With DFT (r2SCAN), we obtain for BPd4 [I41/amd] a ρ_calc of 10.6 g/cc.